Computed values

Compound  Space group  Case  Method  Average isomer shift relative to CaSnO3 or SnO2 [mm/s]
Sn2ScCuS5  Cmc2_1  Mössbauer hyperfine parameters of 119Sn  r2SCAN  2.53
Sn4Rh2La  Pnma  Mössbauer hyperfine parameters of 119Sn  r2SCAN  1.90